Simulation summary

Fe3InSn2 in P6/mmm by GGA-PBEsol (remark: not the ground state) → ρ 8.383 g cm⁻³, average nearest-neighbour interatomic distance 2.626 Å, lattice constant a 5.235 Å, lattice parameter c 4.337 Å, avg. NN distance at the In site (6 neighbors) 2.618 Å
NiGdSb₂ (001) surface in #129, outermost layer half a plane of Sb, subsurface Gd by r²SCAN → workfunction 4.73 eV
SnW₃Se₄Te₄ in #25 by rVV10 → wavenumber of the lowest-lying optical phonon at the Brillouin zone centre (negative if imaginary) 18.85 cm-1
GaH₆B in #15, n-type conduction by HSE06 + spin-orbit coupling → Seebeck coefficient at 300 K and a carrier concentration of 1e+18 cm⁻³ -487 μV/K, Seebeck coefficient at 300 K and a carrier concentration of 1e+19 cm⁻³ -296 μV/K, Seebeck coefficient at 300 K and a carrier concentration of 1e+20 cm⁻³ -151 μV/K, Seebeck coefficient at 300 K and a carrier concentration of 1e+21 cm⁻³ -58 μV/K
Ga₂NiPr in #65 by r²SCAN → temperature coefficient of resistivity at 300 K 0.35 % per K, specific electrical resistance at 77 K 7.5 micro-ohm cm, resistivity of a 8 nm nanowire along the most favorable of the three axes at 300 K 35 micro-ohm cm, current-weighted carrier mean free path ℓ (300 K) 3.8 nm, Drude scattering time τ at 300 K 6.5 fs, electronic contribution to the thermal conductivity at 300 K (Wiedemann–Franz law) 19 W/m·K
SnRbBr₂Cl in #140 by r2SCAN+rVV10 → energy spacing of the two uppermost valence bands 2.79 eV
Nb₄FeC₂S₄ in #10 by r²SCAN → n(Fe 3d) per atom summed over filled states 6.5, EF-referenced center of mass of the occupied Fe 3d partial DOS -3.18 eV, n(Nb 4d) per atom summed over filled states 4.0, n(C 2p) per atom summed over filled states 3.2, EF-referenced center of mass of the occupied C 2p partial DOS -4.68 eV, n(S 3p) per atom summed over filled states 4.6
AuCuSe₄ in #11, substitutional N on the Se site (N_Se), 2e position (0.57, 0.25, 0.63), grown under conditions most conducive to this defect by r2SCAN with HSE06 band edges → ΔEf(q = 0) with the Fermi energy at the VBM 3.83 eV, ΔEf(q = -1) with the Fermi energy at the VBM 3.94 eV
CaMnS₂O₈ in #12 by r2SCAN+U → magnetic moment per atom 0.00 μ_B/atom
K2Cd2OSe2 in C2/m, at 300 K by r2SCAN+rVV10 → lattice thermal conductivity along the a axis within a single 100 nm grain 1.0 W/m·K, intragrain lattice thermal conductivity along b for a grain size of 100 nm 1.2 W/m·K, grain-interior phonon thermal conductivity parallel to c at 100 nm grain size 0.70 W/m·K
InTlRb₂Cl₆ in #14 by r2SCAN+rVV10 → pressure coefficient of the band gap dE_g/dP -98.6 meV/GPa, computed volume deformation potential of the band gap aV 1.87 eV, computed volume deformation potential of the minimum direct band gap 1.54 eV, bulk modulus B 18.9 GPa
AgGa3AsPSe2 in P2, P2 order by GGA-PBEsol → E_form -0.37 eV/atom
Mn₂SrAs₂ in #139 by r2SCAN shifted to the HSE06 gap → no(589 nm) 3.61, n (E ∥ c, λ = 589 nm) 4.01
CdAg₂SBr₂ in #36 by r2SCAN+rVV10 → energy above hull (E_hull) 82 meV atom⁻¹, cohesive energy 2.78 eV/atom, ρ 5.65 g cm⁻³
Au₂RhLa in #123 by r²SCAN → density of states at the Fermi level with spin-orbit coupling 0.23 per eV per atom
C₁₆H₁₁NOS in #9 by r2SCAN+rVV10 → hole mass parallel to the c-axis 6.4 mₑ, hole mass along the b-axis 8.7 mₑ
AgCs₃Br₂ in #139 by MACE-MPA-0 (machine-learned potential) → wavenumber of the lowest-lying optical phonon at the Brillouin zone centre (negative if imaginary) 18.34 cm-1
PtSnS₃Se in #8, under uniaxial strain of +1% in the [001] direction by HSE06+D3(BJ) (remark: without LO-TO splitting) → maximum zone-center phonon frequency (no LO-TO splitting) 347 cm-1
Ba4PdIn in C2/c by r²SCAN → electronic density of states at the Fermi level N(EF) 0.63 per eV per atom
Ba5SrLa2In8 in I4/mmm, +1% biaxial strain in the (100) plane by r²SCAN → density of states within about 0.4 eV of the Fermi energy 0.637 states/eV per atom, E_strain 1.577 meV atom⁻¹, average in-plane stress (tensile positive) 0.703 GPa
AsSe2 in C2/m, interstitial H by r2SCAN+rVV10, against HSE06's band edges → donor ionization energy ΔED from the conduction band edge 0.51 eV, acceptor charge transition level referenced to the VBM 0.66 eV, trap depth of the deepest defect level, relative to the nearest band edge 0.51 eV, formation energy of H_i⁺ at the VBM 0.67 eV
MgHf(SO4)3 in R3c by HSE → computed band gap 6.73 eV
CaCo2SiPb in I4mm by GGA-PBEsol → density of states within about 0.2 eV of the Fermi energy 0.437 states/eV per atom, G_VRH 48.24 GPa, Young's modulus (Voigt–Reuss–Hill average) 122.1 GPa, elastic stiffness c11 151.4 GPa, elastic stiffness c12 68.66 GPa, elastic stiffness c13 62.53 GPa
AuLaCaSi₃ in #69 by r²SCAN → minimum Si–Si interatomic distance 2.34 Å, distance between the nearest gold and silicon atoms 2.42 Å, distance between the nearest calcium and silicon atoms 3.22 Å, distance between the nearest lanthanum and silicon atoms 3.27 Å
ZnZr₇ in #123 by r²SCAN → average Zr Bader charge 0.19 e, average Zn Bader charge -1.30 e
Cs2AlF6 in Fm-3m by r²SCAN → energy above hull (E_hull) 47 meV atom⁻¹, cohesive energy 4.22 eV/atom, ρ 3.75 g cm⁻³
ScLiC in #216, under uniaxial strain of -1% in the [111] direction by r²SCAN → computed band gap 1.23 eV
MnSbSe₄ in #10 by r2SCAN+rVV10 → distance between the nearest manganese and selenium atoms 2.51 Å, distance between the nearest antimony and selenium atoms 2.71 Å
Ba₃P₆O₆N₈ in #147, substitutional C on the O site (C_O), in equilibrium with the competing phases the host would decompose into by r2SCAN with HSE06 band edges (remark: further charges may be stable) → E_form (EF at midgap) 4.25 eV
Al₃Sr₃N₅ in #2, at T = 600 K by r²SCAN → lattice thermal conductivity along the a axis within a single 100 nm grain 2.2 W/m·K, intragrain lattice thermal conductivity along b for a grain size of 100 nm 2.1 W/m·K, grain-interior phonon thermal conductivity parallel to c at 100 nm grain size 2.5 W/m·K
HgCdBe₂Se₄ in #82 by MACE-MPA-0+D3(BJ) (machine-learned potential) (remark: without LO-TO splitting) → maximum zone-center phonon frequency (no LO-TO splitting) 476 cm-1
Y₆Sb₃PSe₂ in #12 by r2SCAN+rVV10 → absorption cross section per particle volume (C_abs/V) for a small sphere immersed in water, 400 to 700 nm 11 μm²/μm³, absorption cross section per particle volume (C_abs/V) for a small sphere immersed in water, 700 to 1350 nm 12 μm²/μm³